BEEF-vdW predicts that trigonal BaZn$_2$As$_2$ in P-3m1 has a bulk modulus B of 47 GPa.
PBEsol predicts that pyrochlore Lu$_2$Pt$_2$O$_7$ (-2.4% isotropic strain within the (111) plane) has a calculated minimum direct energy gap of 1.959 eV.
BEEF-vdW gives tetragonal LaScSi in I4/mmm a cell volume per atom of 25.2 Å³/atom.
rVV10 predicts that CAl4Cl6O in R3m has a cell volume per atom of 26.0 Å³/atom.
r2SCAN+rVV10 predicts that triclinic C$_8$H$_{20}$Cu$_3$N$_2$O$_{14}$P$_4$ in P-1 has a Curie-Weiss temperature θ$_{CW}$ of -39 K.
r2SCAN gives orthorhombic CaMg$_5$Pd$_2$ in Immm a ħω_p of 5.77 eV, an RMS Fermi velocity of 7.58 ×10⁵ m/s, a ρλ of 12.2 ×10⁻¹⁶ Ω m², a lowest Drude plasma frequency of 5.48 eV, a maximum plasma frequency of 5.91 eV and a resistivity–mean free path product along the best axis of 11.7 ×10⁻¹⁶ Ω m².
HSE06 predicts that triclinic TlBiMn$_2$Cl$_8$ in P-1 has a calculated band gap E$_g$ of 3.97 eV.
vdW-DF-C09 predicts that Sr2V2O7 in C2/m has a formation energy per atom of -3.13 eV atom⁻¹.
DD-RSH-CAM predicts that tetragonal GdOBr in P4/nmm has a calculated band gap E$_g$ of 3.00 eV.
r2SCAN+rVV10 gives tetragonal Sr$_2$MgPd$_4$Bi$_3$ in P-4m2 a real part of the relative permittivity at 633 nm of -5.1 and an imaginary relative permittivity (2nk) at 633 nm of 11.
r2SCAN predicts that monoclinic GdNbO$_4$ in C2/c (at a temperature of 600 K) has a lattice thermal conductivity κ$_L$ in the a direction of 2.7 W/(m K), a LTC along the b-axis of 2.2 W/(m K) and a c-axis phonon thermal conductivity k$_{ph}$ of 2.7 W/(m K).
r2SCAN predicts that LuNi4Cd in F-43m has a lightness (L*) of 82, a colour parameter a* of 0.00, a CIELAB b* of 14 and a C* of 14.
r2SCAN predicts that orthorhombic Nb$_{12}$Zn$_3$Sn in Pmmm has a number of 5p electrons per tin atom in filled states of 2.8 and a band center ε_5p − E$_F$ of occupied Sn states of -3.37 eV.
r2SCAN+rVV10 gives β-FeSe in P4/nmm an average linear CTE at 100 K of 10.6 ppm/°C, an average linear CTE at 200 K of 13.6 ppm/°C, an average linear CTE at room temperature of 14.5 ppm/°C, an average linear CTE at 400 K of 14.8 ppm/°C, an average linear CTE at 500 K of 15.0 ppm/°C and an average linear CTE at 700 K of 15.1 ppm/°C.
r2SCAN+U predicts that K3LiPu2O9 in P-3m1 has a magnetization M of 0.00 μB/atom.
r2SCAN gives tetragonal PdB$_2$O$_4$ in I-42d (remark: signs depend on the cell's orientation) an electronic contribution to the electro-optic coefficient r41 of 0.09 pm/V and an electronic contribution to the electro-optic coefficient r63 of 0.08 pm/V.